tetragonal MnHf(AsO₄)₂ (I4̄m2) by r2SCAN+U => modulus of rigidity 71.7 GPa, tensile modulus 188 GPa, Poisson coefficient 0.31, ρ_calc 6.05 g/cm^3, inverse volume compressibility 161 GPa, A^U 1.0
tetragonal Co₄PtAl₅ (P4/mmm) by HSE06 (remark: doubtful: it includes the strain energy of another functional's geometry) => formation energy per atom -0.6 eV per atom